{"formula": "Ni2AuSi4", "sg": "R-3m", "xc": "r2SCAN", "calculated band gap including spin-orbit coupling [eV]": 0.00}
{"formula": "BaAg2SnSe3S", "sg": "P1", "xc": "r2SCAN+rVV10", "F_vib(50 K) [meV/atom]": 21, "F_vib(100 K) [meV/atom]": 13, "F_vib(200 K) [meV/atom]": -16, "F_vib(298 K) [meV/atom]": -56, "F_vib(600 K) [meV/atom]": -224, "F_vib(1000 K) [meV/atom]": -505}
{"formula": "P42/mnm CrO2(100) on P4/mbm Mo3B2(201), fit 3", "xc": "r2SCAN+rVV10", "work of interfacial separation [J/m²]": 3.68, "minimum distance across the interface d_min [Å]": 1.44, "ΔΦ (film relative to the substrate) [eV]": 1.59}
{"formula": "KSmSe2", "sg": "R-3m", "xc": "r2SCAN+rVV10 and r2SCAN", "Fröhlich polaron constant α of conduction electrons": 1.96, "electron polaron binding energy E_p [meV]": 50, "electron polaron effective mass [mₑ]": 0.78, "hole Fröhlich coupling constant": 2.12, "stabilisation energy of the hole polaron [meV]": 54, "m_pol (holes) [mₑ]": 1.0}
{"formula": "Hf2Zr3Fe2", "sg": "C2/m", "xc": "r2SCAN", "maximum spin moment within an atomic sphere [μB]": 1.31}
{"formula": "LuCo3B2", "sg": "P6/mmm", "case": "(11-20) surface, terminated by LuCoB2 over 2 Co", "xc": "r2SCAN", "WF [eV]": 3.4}
{"formula": "TlRe3Se4Cl2", "sg": "P-1", "case": "missing Se atom, Wyckoff position 2i (0.46, 0.86, 0.9), at the chemical potential limit that most favours the defect", "xc": "r2SCAN+rVV10 with HSE06 band edges", "E_f(q = +2, E_F = E_VBM) [eV]": 1.40, "E_f(q = +1, E_F = E_VBM) [eV]": 1.31, "E_f(q = 0, E_F = E_VBM) [eV]": 1.73}
{"formula": "ZrCdAl2", "sg": "P4/mmm", "xc": "r2SCAN", "theoretical density [g/cm³]": 5.829, "mean NN distance [Å]": 2.944, "a-axis lattice constant [Å]": 4.238, "lattice parameter c [Å]": 4.087, "avg. NN distance at the Cd site (12 neighbors) [Å]": 2.961}
{"formula": "film of tetragonal Zr2Ni(110) on orthorhombic AlGaN2(010) [wurtzite (10-10)]", "xc": "r2SCAN+rVV10 with HSE06 band edges", "remark": "this method failed a lab check: a barrier's change between two metals on one substrate", "n-type Schottky barrier height [eV]": 1.26, "p-type Schottky barrier height [eV]": 3.13}
{"formula": "TiPt9Cu2", "sg": "I4/mmm", "case": "I4/mmm order with 67% unlike pairs", "xc": "BEEF-vdW", "remark": "doubtful: it includes the strain energy of another functional's geometry", "ΔE relative to the P4/mmm configuration [meV/atom]": 13.01}
{"formula": "Gd2YMg3AgAu2", "sg": "Amm2", "xc": "r2SCAN", "formation energy per atom [eV per atom]": -0.6}
{"formula": "NbSi", "sg": "Cmcm", "xc": "HSE06", "N(E) within ~0.2 eV of E_F [states/eV per atom]": 0.430, "average v_F [10⁵ m/s]": 6.393}